1. CaBiMgO₂(AsO₄) [Pnma]: r²SCAN unit-cell volume (40 atoms) 566.8 Å³
2. W₂TeSSe₂ [Pm]: r2SCAN+rVV10 conventional cell volume 255.5 Å³, number of formula units Z 2
3. Rb3Mn2As2Cl [I4mm]: r2SCAN+rVV10 unit cell volume 479.4 Å³, number of atoms in the cell 16
4. Hg₃Bi₂P₄ [Pm]: r2SCAN+rVV10 unit cell volume (Z = 1) 229.6 Å³
5. Sn [Fm3̄m]: PBEsol (remark: doubtful) unit cell volume 106.4 Å³, number of atoms in the cell 4
6. K₂MgSiS₄ [I4̄2m]: MACE-MPA-0 (machine-learned potential) unit cell volume (Z = 2) 388.0 Å³, volume per atom 24.25 Å³
7. Zr₈Ag₄Zn₃Hg [Immm]: MACE-MPA-0 (machine-learned potential) unit-cell volume (32 atoms) 633.8 Å³, volume per atom 19.81 Å³
8. Sr2Ca2Bi2O [Imm2]: PBEsol unit cell volume 399.9 Å³, number of formula units Z 2
9. BaMnO₃ [P6₃mc]: MACE-MPA-0 (machine-learned potential) unit cell volume (Z = 2) 146.3 Å³
10. LiAlSiS₄ [P4̄2c]: r2SCAN+rVV10 volume of the unit cell 359.2 Å³, number of formula units Z 2
11. α-SrCN₂: r²SCAN volume of the unit cell 266.7 Å³, number of atoms in the cell 16, volume per atom 16.67 Å³
12. Ca3AgIn2 [P4/mmm]: MACE-MPA-0 (machine-learned potential) cell volume V 167.5 Å³, number of atoms in the cell 6
13. RbPbCl₃ [R3̄]: HSE06 conventional cell volume (hexagonal axes) 1117 Å³, number of formula units Z 6
14. Ni₄HgSb [C2/m]: SOGGA11 volume of the conventional unit cell 179.0 Å³, number of atoms in the cell 12
15. Ca₂Al₂SiGeO₈F₂ [C2]: PBEsol cell volume 355.2 Å³, number of atoms in the cell 32
16. W₃MoSe₈ [P6̄m2]: GFN1-xTB (tight binding) cell volume 228.5 Å³, number of formula units Z 1
17. VMo₃N₄ [P6₃mc]: r²SCAN unit-cell volume (Z = 2) 156.8 Å³
18. BaSrAu4Ag2Zn4 [C2/m]: PET-OMat-S (machine-learned potential) volume of the conventional unit cell 530.0 Å³, number of atoms in the cell 24, volume per atom 22.08 Å³
19. MoTaV2Ge2 [P4mm]: PET-OMAD-S (machine-learned potential) volume of the conventional unit cell 87.32 Å³, number of formula units Z 1, volume per atom 14.55 Å³
20. Rh₂BiSb [P2₁/m]: r2SCAN+D4 cell volume V 158.8 Å³, number of formula units Z 2
21. BiIn₂SbTe₆ [Cm]: HSE06+D3(BJ) volume of the conventional unit cell (20 atoms) 607.2 Å³, volume per atom 30.36 Å³
22. Ba₄YSn₃O₁₂ [Im3̄m]: r²SCAN unit cell volume (Z = 2) 594.8 Å³, volume per atom 14.87 Å³
23. ZnB₂O₄ [Cccm]: B3LYP volume of the conventional unit cell (Z = 4) 239.3 Å³
24. LiCuAl₂Se₄ [I4̄]: r²SCAN unit cell volume (16 atoms) 355.6 Å³
25. TlInSSe [R3m]: r²SCAN unit cell volume (hexagonal axes) 307.2 Å³, number of atoms in the cell 12, volume per atom 25.60 Å³
26. Hf3PtS7Te [R3m]: MS-PBEl conventional cell volume (hexagonal axes) 847.9 Å³, number of atoms in the cell 36
27. Ta3Mo4 [R-3m]: PET-MAD-S 1.6 (machine-learned potential) unit-cell volume (hexagonal axes, Z = 3) 349.5 Å³
28. Rb₃V₅O₁₄ [P31m]: r²SCAN unit cell volume 349.4 Å³, number of atoms in the cell 22
29. AlSi₅Mo₂Ru₄ [I4/mmm]: HSE06 unit cell volume (Z = 2) 306.8 Å³
30. Nb₆Pt₇ [R3̄m]: PBEsol volume of the unit cell (hexagonal axes) 638.0 Å³, number of formula units Z 3
31. Ru₄TiO₈ [C2/m]: PBEsol conventional cell volume 296.8 Å³, number of formula units Z 2
32. TiSn₂ [Fddd]: PBEsol conventional cell volume (24 atoms) 489.6 Å³